First-principles data

We ran r²SCAN with the gap of HSE06, with independent particles on Cu<sub>2</sub>SiTe<sub>4</sub>Zn in I-4, #82 and found that its highest principal long-wave refractive index is 3.13 and its energy of the single oscillator that stands for its dispersion is 3.6 eV.

When holes in CdSnSbP in I212121 is calculated with r²SCAN with spin–orbit coupling (remark: The undoped crystal's own electrons and holes change the coefficient by 10 μV/K or more up to 10¹⁸ per cm³ at 300 K, up to 10¹⁹ at 600 K and up to 10²⁰ at 900 K, and the second set's often at heavier doping and lower temperature too. Those values, of which some even have their sign reversed, hang on the gap, and on giving electrons and holes the same relaxation time. r2SCAN usually makes a gap too narrow. HSE06 gives these bands a gap of 0.28 eV), the highest power factor over relaxation time (300 K) is 5.3 ×10¹⁰ W/(m K² s), the highest power factor over relaxation time (600 K) is 21 ×10¹⁰ W/(m K² s) and the highest power factor over relaxation time (900 K) is 42 ×10¹⁰ W/(m K² s).